Ge3 Ti1 Y1 in P6$_{3}$/mmc / r2SCAN meta-GGA / d$_{NN}$(Ge–Ge) 2.51 angstrom / nearest-neighbour bond length d(Ti–Ge) 2.57 angstrom / nearest-neighbour bond length d(Y–Ge) 3.11 angstrom
CuTeSe in P213 / r2SCAN meta-GGA / nearest-neighbour bond length d(Te–Se) 2.55 angstrom / nearest-neighbour bond length d(Cu–Se) 2.62 angstrom
Al2 As2 Ba1 in P2$_{1}$/c / r2SCAN+rVV10 / nearest-neighbour bond length d(Al–As) 2.50 angstrom / nearest-neighbour bond length d(Ba–As) 3.25 angstrom
Pt1 Se1 Te1 in P2$_{1}$/m / r2SCAN+rVV10 / nearest-neighbour bond length d(Pt–Se) 2.54 angstrom / nearest-neighbour bond length d(Pt–Te) 2.65 angstrom